Calculated properties

[MACE-MPA-0 (machine-learned potential)] Cs4Pd2Te3Se (Pm): volume of the unit cell = 381.4 Å³, number of formula units Z = 1
[PBE] CuAu-ordered In0.5Ga0.5Sb: volume of the unit cell (4 atoms) = 132.8 Å³
[MACE-MPA-0+D3(BJ) (machine-learned potential)] ZrTiO4 (Pmc21): volume of the unit cell = 221.0 Å³, number of atoms in the cell = 12
[MACE-MPA-0 (machine-learned potential)] hexagonal WCu2 (P6/mmm): volume of the unit cell (Z = 1) = 39.22 Å³